First-principles data

PBEsol predicts that AgAsSnS4 in Imma has a unit cell volume (Z = 4) of 603.5 Å³ and a volume per atom of 21.55 Å³.
PET-OMAD-S (machine-learned potential) predicts that ZnHg3Se2Te2 in Cmm2 has a unit cell volume (16 atoms) of 477.9 Å³.
PBE+D3(BJ) gives ordered PtSe1.25Te0.75 in P3m1 a unit cell volume of 255.9 Å³ and a number of atoms in the cell of 12.
r2SCAN+D3(BJ) gives AgGaSeTe in R3m a unit cell volume (hexagonal axes, Z = 3) of 303.9 Å³ and a volume per atom of 25.33 Å³.
r2SCAN predicts that Na5IO6 in C2/m has a unit cell volume (Z = 2) of 293.3 Å³.
r2SCAN+rVV10 predicts that NH4Tl3Ge4Cl12 in P1 has a unit cell volume of 577.0 Å³ and a number of formula units Z of 1.
HSEsol gives TaRhIrAl in Pmmm a unit cell volume of 58.23 Å³, a number of atoms in the cell of 4 and a volume per atom of 14.56 Å³.
PET-MAD-S 1.6 (machine-learned potential) gives Zn2Sn2Bi3As in C2 a unit cell volume of 512.9 Å³, a number of formula units Z of 2 and a volume per atom of 32.06 Å³.
SG4 predicts that ScAlGa in I4/mmm has a unit cell volume of 215.6 Å³ and a number of atoms in the cell of 12.
LDA predicts that LaCoGa5 in P4/mmm has a unit cell volume of 122.7 Å³ and a number of formula units Z of 1.
PBEsol predicts that Cd12S9Te2Se in P31m has a unit cell volume of 636.2 Å³, a number of formula units Z of 1 and a volume per atom of 26.51 Å³.
PBEsol gives WMoB4 in P-3m1 a unit cell volume of 217.2 Å³, a number of formula units Z of 4 and a volume per atom of 9.051 Å³.
PET-OMAD-S (machine-learned potential) predicts that WIrCu4 in F-43m has a unit cell volume (24 atoms) of 290.9 Å³.
PET-OMat-S (machine-learned potential) gives Li2Ga2S2TeSe in P1 a unit cell volume of 189.3 Å³, a number of formula units Z of 1 and a volume per atom of 23.66 Å³.
PBEsol gives AgCdGaTe3 in P1 (remark: doubtful: it relaxed to a cell whose proportions differ from the given one's by over 8%) a unit cell volume of 188.0 Å³, a number of atoms in the cell of 6 and a volume per atom of 31.34 Å³.
r2SCAN gives ordered Ga0.625In0.375P in P3m1 a unit cell volume of 356.4 Å³ and a number of atoms in the cell of 16.